Computed values

With r2SCAN+rVV10, we obtain for MoW₃Te₂Se₂S₄ (No. 156) an absorption of a small sphere in water (400 to 700 nm) of 5.5 μm²/μm³ and an absorption of a small sphere in water (700 to 1350 nm) of 0.82 μm²/μm³.